We ran DFT-HSE06 on a substitutional Zn atom neighboring the Co interstitial in Si-I (remark: shallow levels aren't counted) and found that its highest stable charge is 1 e and its lowest stable charge is -1 e.

When Ga substituting for Zr neighboring Nb substituting for Zr in monoclinic ZrO₂ (P2₁/c, no. 14) is calculated with DFT-HSE06 (remark: the host may rearrange around Ga_Zr–Nb_Zr(+2); shallow levels aren't counted), the highest stable charge is 2 e.

When Ca substituting for Ga neighboring the Ga self-interstitial in beta-Ga₂O₃ is calculated with DFT-HSE06 (remark: shallow levels aren't counted), the highest stable charge is 2 e and the lowest stable charge is 0 e.

When Ta substituting for Hf neighboring a Hf vacancy in ordered Hf₀.₅Zr₀.₅O₂ (Pc, no. 7) (an ordered alloy) is calculated with DFT-HSE06 (remark: the host may rearrange around Ta_Hf–v_Hf(+1); shallow levels aren't counted), the highest stable charge is 1 e.